* KCoO2 [Cmcm, orthorhombic]: r²SCAN+rVV10 unit cell volume (Z = 4) 266.9 Å³, volume per atom 16.68 Å³
* CsHgSe [Cmcm]: DFT (r2SCAN) volume of the unit cell 458.0 Å³, number of formula units Z 4